First-principles data

VASP (PBE, rigid bands) run on H/Ge2Si2/H (holes, p_s = 2.1×10¹³ cm⁻²) finished: Stark shift ΔE_g = 119 meV, V_gate = -1.36 V, SiO₂-equivalent thickness of the total gate capacitance = 1.75 nm
r2SCAN run on H|Ge2|CH3 at +3% strain with 7.5×10¹² electrons per cm² finished: Stark shift ΔE_g = -20 meV, V_gate = 0.973 V, SiO₂-equivalent thickness of the total gate capacitance = 2.21 nm
VASP (PBE, rigid bands) run on H|Si2Ge1|H at +1% strain with 12×10¹² holes per cm² finished: Stark shift ΔE_g = -97 meV, SiO₂-equivalent thickness of the total gate capacitance = 1.78 nm
VASP (PBE, rigid bands) run on Br|Si4|H with 20×10¹² holes per cm² finished: Stark shift ΔE_g = 32 meV, SiO₂-equivalent thickness of the total gate capacitance = 1.51 nm